Al2Ni3Pt3 (space group Pmmm, No. 47) by r²SCAN -> magnetisation μ_0M 0.20 T, spin polarization at the Fermi level -52 %
Al2Co3Si (space group P4/mmm, No. 123) by r²SCAN -> magnetisation μ_0M 0.25 T, spin polarization at the Fermi level 62 %
CrF6GaIn (space group C2, No. 5) by r²SCAN+U -> magnetisation μ_0M 0.31 T
NaNp2PdSe4 (space group Cmcm, No. 63) by r²SCAN -> magnetisation μ_0M 0.41 T, spin polarization at the Fermi level 58 %
TaCoP (space group P21/m) by r²SCAN -> magnetisation μ_0M 0.038 T, spin polarization at the Fermi level 5 %
BiPdTi4 (space group C2/m, No. 12) by r²SCAN -> magnetisation μ_0M 0.070 T, spin polarization at the Fermi level 17 %
AmCuF6 (space group Fm-3m, No. 225) by r²SCAN -> magnetisation μ_0M 0.33 T
NaMn2H2Si3BO11 (space group P-1) by r²SCAN+U -> magnetisation μ_0M 0.55 T